{"formula": "Cr2 Ir3 Pd2 Rh9", "sg": "Fmm2", "xc": "PBEsol+DMFT", "linear specific heat coefficient γ [mJ/(mol K²)]": 60.72}
{"formula": "Al1 Ni1 Rh2", "sg": "P4/mmm", "xc": "PBEsol+DMFT", "linear specific heat coefficient γ [mJ/(mol K²)]": 12.496}
{"formula": "Ru1 Zn2 Zr1", "sg": "P4/mmm", "xc": "PBEsol+DMFT", "linear specific heat coefficient γ [mJ/(mol K²)]": 5.828}
{"formula": "HfNbCS", "sg": "P-6m2", "xc": "PBEsol+DMFT", "linear specific heat coefficient γ [mJ/(mol K²)]": 3.432}